DFT results

According to rigid-ion Morse (force field), Ge3O8Zr (P2/m) has a cell volume of 122.6 Å³ and a number of formula units Z of 1.